- monoclinic SnGe2Si2 (Cm, #8): r2SCAN cell volume 473.2 Å³, number of formula units Z 4
- trigonal HfMoN2 (P312, #149): PBEsol cell volume 128.3 Å³, number of atoms in the cell 12
- orthorhombic MoAg (Cmmm, #65): MACE-MPA-0 (machine-learned potential) conventional cell volume 66.21 Å³, number of formula units Z 2
- rhombohedral RuIr3O8 (R-3, #148): SevenNet-0 (machine-learned potential) volume of the conventional unit cell (hexagonal axes, Z = 3) 358.3 Å³, volume per atom 9.953 Å³
- aeschynite-type CaTa2O6: PBE+D3 unit cell volume (Z = 4) 448.9 Å³
- tetragonal GaAl4Sb5 (I-4m2, #119): SCAN unit cell volume 585.0 Å³, number of atoms in the cell 20
- LiTiSCl3 (P-3): rev-vdW-DF2 volume of the unit cell 730.4 Å³, number of formula units Z 6
- monoclinic TiSi2O6 (C2, #5): PET-OMat-S (machine-learned potential) unit cell volume 277.5 Å³, number of atoms in the cell 18, volume per atom 15.42 Å³